DFT results

cubic TlBa2SbO6 (Fm-3m, cubic) was studied in HSE06+SOC, where its S_undoped(900 K) equals -443 uV/K.

Within PET-OMAD-S (machine-learned potential), orthorhombic C3Si2 (Imm2, orthorhombic) is found to have a lowest ω_opt(Γ) (< 0 if imaginary) of 152.6 cm^-1.

Within DFT-PBEsol, Ca3Ag2Zn (P4/mmm) is found to have a N(E) within ~0.4 eV of E_F of 0.682 states/eV per atom.

monoclinic La2PtAu2 (C2/m, monoclinic) was studied in DFT-r2SCAN, where its E_form equals -1.01 eV per atom.

monoclinic Ta2CoIrSn2 (Pm, monoclinic) was studied in DFT-r2SCAN, where its avg. Bader charge (Ta) equals 1.34 e, its avg. Bader charge (Co) equals -1.08 e, its avg. Bader charge (Ir) equals -1.89 e and its avg. Bader charge (Sn) equals 0.15 e.

Within DFT-r2SCAN, orthorhombic YCrO3 (Pnma, orthorhombic) (remark: without scattering by spins) is found to have a r2SCAN phonon thermal conductivity in the a direction at 300 K from Boltzmann transport theory of 9.60 W/m·K, a b-axis lattice thermal conductivity at 300 K from the Boltzmann transport equation with r2SCAN of 9.56 W/m·K, a lattice thermal conductivity along the c axis at 300 K (BTE, r2SCAN) of 9.72 W/m·K, a lattice contribution to the thermal conductivity at 300 K (directional average, single isotope per element, r2SCAN + BTE) of 9.65 W/m·K and a κ_L along the highest-κ direction at 300 K (r2SCAN, BTE) of 9.72 W/m·K.

Within DFT-r2SCAN, GaAsO4 (Cmmm) is found to have an E_form of -1.66 eV per atom. When GaAsO4 (P3121) is measured, the formation enthalpy is -240.6 kcal/mol (298 K).

rhombohedral Al4GeC2 (R-3m, rhombohedral) was studied in DFT-r2SCAN, where its volume per atom equals 15.3 A^3/atom.